Calculations on Zr3Ga3Al in C2/m with r²SCAN, harmonic yield a ratio of the lowest phonon gap's upper edge to its lower (1 if there is no gap) by r2SCAN of 1.1, a zero-point energy by r2SCAN of 34.4 meV per atom and a vibrational entropy at 298 K by r2SCAN of 214.9 J/(mol K).
With r²SCAN, we obtain for MgZn2S3 in #36 an isochoric heat capacity (50 K) of 31.8 J/(mol K), an isochoric heat capacity (100 K) of 72.6 J/(mol K), an isochoric heat capacity (200 K) of 118.2 J/(mol K), an isochoric heat capacity (298 K) of 133.8 J/(mol K), an isochoric heat capacity (600 K) of 145.2 J/(mol K) and an isochoric heat capacity (1000 K) of 148.2 J/(mol K).